Computed values

Q: What does r²SCAN, harmonic give for Fe4Ni5Al10 in I4/m?
A: The ratio of the lowest phonon gap's upper edge to its lower (1 if there is no gap) by r2SCAN is 1, the zero-point energy by r2SCAN is 48.1 meV per atom and the vibrational entropy at 298 K by r2SCAN is 429 J/(mol K).

Task: estimate the r²SCAN, harmonic result for SrIr3Ge2 in P6/mmm.
Answer: ratio of the lowest phonon gap's upper edge to its lower (1 if there is no gap) by r2SCAN 1.19, zero-point energy by r2SCAN 26.0 meV per atom and vibrational entropy at 298 K by r2SCAN 229.8 J/(mol K)

Q: What does r²SCAN, harmonic give for BaAu2Sb2 in P2_1/m?
A: The ratio of the lowest phonon gap's upper edge to its lower (1 if there is no gap) by r2SCAN is 1, the zero-point energy by r2SCAN is 15.3 meV per atom and the vibrational entropy at 298 K by r2SCAN is 255.0 J/(mol K).

Q: What does r²SCAN, harmonic give for LiVO3 (lithium metavanadate) in R3c?
A: The ratio of the lowest phonon gap's upper edge to its lower (1 if there is no gap) by r2SCAN is 1.28, the zero-point energy by r2SCAN is 76.6 meV per atom and the vibrational entropy at 298 K by r2SCAN is 77.5 J/(mol K).

Q: What does harmonic phonons (r²SCAN, with PBEsol+U's Born charges) give for Y2CrSbO7 in Imma?
A: The ratio of the lowest phonon gap's upper edge to its lower (1 if there is no gap) by r2SCAN is 1.02, the zero-point energy by r2SCAN is 68.9 meV per atom, the vibrational entropy at 298 K by r2SCAN is 198 J/(mol K) and the harmonic heat capacity at 298 K by r2SCAN is 207 J/(mol K).

Q: What does r²SCAN+rVV10, harmonic give for Cu2Hg2SnSe5 in C2?
A: The ratio of the lowest phonon gap's upper edge to its lower (1 if there is no gap) by r2SCAN is 1.09, the zero-point energy by r2SCAN is 23.1 meV per atom and the vibrational entropy at 298 K by r2SCAN is 437 J/(mol K).

Q: What does r²SCAN, harmonic give for MoBe3 in Pm-3m?
A: The ratio of the lowest phonon gap's upper edge to its lower (1 if there is no gap) by r2SCAN is 1.14, the zero-point energy by r2SCAN is 80.2 meV per atom and the vibrational entropy at 298 K by r2SCAN is 52.4 J/(mol K).

Q: What does r²SCAN, harmonic give for TiPt5Si in P4/mmm?
A: The ratio of the lowest phonon gap's upper edge to its lower (1 if there is no gap) by r2SCAN is 1.27, the zero-point energy by r2SCAN is 31.0 meV per atom and the vibrational entropy at 298 K by r2SCAN is 239.4 J/(mol K).